Calculated properties

When BaSeF in C2/m is calculated with r²SCAN+rVV10, the density is 5.40 g/cm³, the decomposition energy ΔEd (compound minus competing phases) is -15 meV per atom and the atomisation energy per atom is 4.89 eV per atom.